## HfSiO4 (space group I41/amd), P on Si's site next to interstitial H
HSE results
remark: the host may rearrange around P_Si–H_i(-6); some electrons of P_Si–H_i(-6) may be the host's own; P_Si–H_i(-6) may not be converged; some electrons of P_Si(-5) may be the host's own; P_Si(-5) may not be converged
binding energy of the complex (energy released on pairing) for Fermi energy at the conduction band edge: -0.17 eV

## zinc-blende InP (space group F-43m), C on P's site next to Sn on In's site
HSE results
binding energy of the complex (energy released on pairing) for C_P (q = -1) + Sn_In (q = +1) ⇌ (C_P–Sn_In) (q = 0): 0.47 eV

## monoclinic HfO2 (space group P21/c), S on O's site next to interstitial Li
HSE results
remark: some electrons of S_O–Li_i(0) may be the host's own; a level of S_O–Li_i may be missing
binding energy of the complex (energy released on pairing) for S_O (q = 0) + Liᵢ (q = 0) ⇌ (S_O–Liᵢ) (q = 0): 0.28 eV

## C (space group Fd-3m), P on C's site next to interstitial H
r²SCAN results
binding energy of the complex (energy released on pairing) for P_C (q = +1) + Hᵢ (q = 0) ⇌ (P_C–Hᵢ) (q = +1): -0.17 eV
binding energy of the complex (energy released on pairing) for P_C (q = +1) + Hᵢ (q = -1) ⇌ (P_C–Hᵢ) (q = 0): 1.97 eV

## diamond-cubic germanium (space group #227), pair made of a fluorine interstitial defect and a substitutional tin atom
r²SCAN results
binding energy of the complex (energy released on pairing) for Sn_Ge (q = 0) + Fᵢ (q = +1) ⇌ (Sn_Ge–Fᵢ) (q = +1): 0.02 eV
binding energy of the complex (energy released on pairing) for Sn_Ge (q = 0) + Fᵢ (q = -1) ⇌ (Sn_Ge–Fᵢ) (q = -1): 0.12 eV

## wurtzite AlN (space group P63mc), Ga on Al's site next to Si on Al's site
HSE results
binding energy of the complex (energy released on pairing) for Ga_Al (q = 0) + Si_Al (q = +1) ⇌ (Ga_Al–Si_Al) (q = +1): 0.03 eV
binding energy of the complex (energy released on pairing) for Ga_Al (q = 0) + Si_Al (q = -1) ⇌ (Ga_Al–Si_Al) (q = -1): 0.27 eV

## tetragonal tin(II) oxide, pair made of indium replacing tin and fluorine replacing oxygen
HSE results
binding energy of the complex (energy released on pairing) for Fermi energy at the valence band edge: 0.37 eV
binding energy of the complex (energy released on pairing) for Fermi energy at mid-gap: 0.37 eV
binding energy of the complex (energy released on pairing) for Fermi energy at the conduction band edge: 0.37 eV
binding energy of the complex (energy released on pairing) for neutral defects: 0.99 eV

## α-Al2O3 (space group R-3c), Mg on Al's site next to N on O's site
HSE results
remark: Mg_Al–N_O(-2) is lower with its parts further apart
binding energy of the complex (energy released on pairing) for Mg_Al (q = -1) + N_O (q = -1) ⇌ (Mg_Al–N_O) (q = -2): -1.01 eV

## monoclinic gallia, pair made of silicon replacing gallium and carbon replacing oxygen
PBE0 results
binding energy of the complex (energy released on pairing) for C_O (q = 0) + Si_Ga (q = +1) ⇌ (C_O–Si_Ga) (q = +1): -0.15 eV
binding energy of the complex (energy released on pairing) for C_O (q = -1) + Si_Ga (q = +1) ⇌ (C_O–Si_Ga) (q = 0): 0.52 eV
binding energy of the complex (energy released on pairing) for C_O (q = -2) + Si_Ga (q = +1) ⇌ (C_O–Si_Ga) (q = -1): 0.90 eV

## monoclinic ZrO2 (space group P21/c), C on O's site next to Cl on O's site
HSE results
remark: the host may rearrange around C_O–Cl_O(+7); C_O–Cl_O(+7) may not be converged; C_O(+6) may not be converged; a level of C_O–Cl_O may be missing
binding energy of the complex (energy released on pairing) for C_O (q = +6) + Cl_O (q = +1) ⇌ (C_O–Cl_O) (q = +7): -0.22 eV

## wurtzite ZnO (space group P63mc), F on O's site next to interstitial H
r²SCAN results
remark: F_O–H_i(+2) is lower with its parts further apart
binding energy of the complex (energy released on pairing) for F_O (q = +1) + Hᵢ (q = +1) ⇌ (F_O–Hᵢ) (q = +2): -0.49 eV

## molybdenite (molybdenum(IV) sulfide) (space group #194), pair made of fluorine replacing sulfur and carbon replacing sulfur
HSE results
binding energy of the complex (energy released on pairing) for C_S (q = 0) + F_S (q = 0) ⇌ (C_S–F_S) (q = 0): 0.69 eV
binding energy of the complex (energy released on pairing) for C_S (q = -1) + F_S (q = 0) ⇌ (C_S–F_S) (q = -1): 0.91 eV
binding energy of the complex (energy released on pairing) for C_S (q = -1) + F_S (q = -1) ⇌ (C_S–F_S) (q = -2): 0.90 eV